First-principles data

* MgSO3·5H2O (P1): r²SCAN+rVV10 unit-cell volume (Z = 1) 161.6 Å³
* Al2SeS (P2/m): rVV10 unit cell volume 193.2 Å³, number of formula units Z 2
* SnPbGe4S2Te4 (Cm): GGA-PBEsol cell volume V (Z = 2) 619.4 Å³
* Bi4As2Te3 (P-3m1): r²SCAN+D4 conventional cell volume (Z = 1) 282.2 Å³
* TaCoAl5 (P4/mmm): EAM (force field) (remark: doubtful: it relaxed to a cell whose proportions differ from the given one's by over 8%) unit cell volume 118.0 Å³, number of formula units Z 1
* Zr-Zn-Ga compound ZrZn2Ga (P4/mmm): r²SCAN cell volume V 65.64 Å³, number of formula units Z 1
* LuFeO3 (Fddd): r²SCAN+U cell volume 1023 Å³, number of atoms in the cell 80
* SrAs2O6 (P-31m): r²SCAN+rVV10 unit cell volume (9 atoms) 111.1 Å³, volume per atom 12.34 Å³
* Nb8NiRu3 (C2/m): SevenNet-0 (machine-learned potential) (remark: doubtful: it relaxed to a cell whose proportions differ from the given one's by over 8%) volume of the unit cell (24 atoms) 403.1 Å³
* TiWN (titanium tungsten nitride) (Cm): LDA unit cell volume (Z = 6) 209.9 Å³
* CaPtSi (calcium platinum silicide) (P21/c): PET-MAD-S 1.6 (machine-learned potential) conventional cell volume 242.0 Å³, number of formula units Z 4, volume per atom 20.17 Å³
* LiAl2B6 (lithium aluminum boride) (P6/mmm): AM05 volume of the conventional unit cell 74.27 Å³, number of formula units Z 1, volume per atom 8.252 Å³
* Zr-Pt-Ni compound ZrPt2Ni (P4/mmm): GGA-PBEsol cell volume 59.79 Å³, number of atoms in the cell 4, volume per atom 14.95 Å³
* D022 VNi3 (I4/mmm): r²SCAN unit cell volume 87.04 Å³, number of atoms in the cell 8
* GaAlO3 (gallium aluminum oxide) (Pm-3m): r²SCAN unit cell volume (Z = 1) 47.54 Å³
* Al4As3N (Pm-3m): r²SCAN unit-cell volume 127.4 Å³, number of atoms in the cell 8
* Ti2CSb (P63/mmc): r²SCAN volume of the unit cell (Z = 2) 119.4 Å³
* HfGe5N8 (I-4): r²SCAN unit cell volume 335.3 Å³, number of atoms in the cell 28, volume per atom 11.98 Å³
* RbPb2CeCl8 (rubidium lead cerium chloride) (P2/m): r²SCAN+U unit-cell volume 409.8 Å³, number of formula units Z 1, volume per atom 34.15 Å³
* PbSi3Ge4 (P-4m2): GFN1-xTB (tight binding) unit cell volume 201.1 Å³, number of atoms in the cell 8
* YBO2Se (Cmc21): MACE-MPA-0+D3(BJ) (machine-learned potential) unit cell volume 380.7 Å³, number of atoms in the cell 20, volume per atom 19.04 Å³
* HgO (mercury oxide) (C2/c): r²SCAN+D4 cell volume (Z = 4) 134.9 Å³, volume per atom 16.86 Å³
* La2MoO5 (lanthanum molybdenum oxide) (I4/m): r²SCAN+U unit cell volume (32 atoms) 487.4 Å³, volume per atom 15.23 Å³
* C5HfN8 (I-4): PET-OMat-S (machine-learned potential) unit-cell volume (28 atoms) 255.6 Å³